DFT results

r²SCAN+rVV10 gives Ac3SbO3F3 [R3m] a ρ_calc of 7.73 g/cc, an energy above the convex hull of competing phases of 40 meV per atom and an atomisation energy per atom of 6.27 eV per atom.
r²SCAN predicts that CsIn5S8 [C2/m] has a ρ_calc of 4.68 g/cc, an energy above the convex hull of competing phases of 1 meV per atom and an atomisation energy per atom of 3.49 eV per atom.
r²SCAN gives LiMnF3 [R3] a ρ_calc of 3.57 g/cc, an energy above the convex hull of competing phases of 45 meV per atom and an atomisation energy per atom of 4.45 eV per atom.
r²SCAN gives Ge3F8 [P-1] (no spin) a ρ_calc of 3.98 g/cc and an atomisation energy per atom of 4.07 eV per atom.
r²SCAN gives Ba2TiO3 [Immm] a ρ_calc of 5.77 g/cc, an energy above the convex hull of competing phases of 32 meV per atom, an atomisation energy per atom of 5.73 eV per atom and a density of states at the Fermi level of 0.21 per eV per atom.
PBE predicts that Zr5Pt3 [P63/mcm] has a ρ_calc of 10.77 g/cc, an energy above the convex hull of competing phases of 23 meV per atom, an atomisation energy per atom of 6.78 eV per atom and a density of states at the Fermi level of 1.15 per eV per atom.
r²SCAN gives RuRh4Ga5 [R-3m] a ρ_calc of 10.61 g/cc, an energy above the convex hull of competing phases of 3 meV per atom, an atomisation energy per atom of 4.91 eV per atom and a density of states at the Fermi level of 0.20 per eV per atom.
When RuSbAs (loellingite, Pnnm) is measured, the density is 8.45 g/cm³ (298 K). r²SCAN predicts that RuSbAs [Pmn21] has a ρ_calc of 8.61 g/cc, an energy above the convex hull of competing phases of 23 meV per atom and an atomisation energy per atom of 4.25 eV per atom.
r²SCAN predicts that BaPrNi2O6 [R-3] has a ρ_calc of 6.81 g/cc and an energy above the convex hull of competing phases of 39 meV per atom.
r²SCAN gives ScNbH4 [P4/mmm] a ρ_calc of 4.73 g/cc, an atomisation energy per atom of 3.81 eV per atom and a density of states at the Fermi level of 0.32 per eV per atom.
PBE gives CuTa3S6 [Cmc21] (spin-unpolarized) a ρ_calc of 6.90 g/cc, an atomisation energy per atom of 5.63 eV per atom and a density of states at the Fermi level of 0.46 per eV per atom.
r²SCAN gives NaCrH4 [P-421m] a ρ_calc of 2.18 g/cc and an atomisation energy per atom of 2.40 eV per atom.